Q: What does r2SCAN give for orthorhombic CsRb<sub>2</sub>AuO<sub>2</sub> (space group Pnnm)?
A: The unit cell volume is 320.8 Å³ and the number of formula units Z is 2.

Q: What does PBEsol give for Mn4ScN5 (space group Immm)?
A: The unit cell volume (20 atoms) is 179.8 Å³.

Task: estimate the PBEsol result for monoclinic ordered Ge<sub>1.5</sub>Si<sub>1.5</sub>N<sub>4</sub> (space group Cc).
Answer: unit cell volume (56 atoms) 642.1 Å³

Task: estimate the r2SCAN result for tetragonal SiZrGe<sub>2</sub>O<sub>8</sub> (space group P-42m).
Answer: unit cell volume 119.3 Å³ and number of atoms in the cell 12

Q: What does r2SCAN give for Sr3GeO (space group Pnma)?
A: The unit cell volume is 515.6 Å³ and the number of atoms in the cell is 20.

Task: estimate the SevenNet-0 (machine-learned potential) result for SrPbO3 (space group I4/mcm).
Answer: unit cell volume 307.9 Å³ and number of atoms in the cell 20

Task: estimate the CHGNet 0.3.0 (machine-learned potential) result for trigonal NiPd (space group P-3m1).
Answer: unit cell volume (Z = 3) 79.83 Å³

Q: What does PBEsol give for rhombohedral Nb<sub>9</sub>Cu (space group R-3m)?
A: The unit cell volume (hexagonal axes, Z = 3) is 510.3 Å³.

Task: estimate the r2SCAN+rVV10 result for beta-SrCN2 (space group R-3m).
Answer: unit cell volume (hexagonal axes, Z = 3) 203.6 Å³

Q: What does PBEsol give for tetragonal Ga<sub>3</sub>SbAs<sub>2</sub> (space group I-4m2)?
A: The unit cell volume is 295.3 Å³ and the number of atoms in the cell is 12.

Q: What does r2SCAN give for rhombohedral Ca<sub>5</sub>Mg<sub>2</sub> (space group R-3m)?
A: The unit cell volume (hexagonal axes, Z = 3) is 757.7 Å³.

Task: estimate the HSE06 result for tetragonal Mg<sub>2</sub>SiGeAs<sub>4</sub> (space group I-4).
Answer: unit cell volume 385.0 Å³ and number of formula units Z 2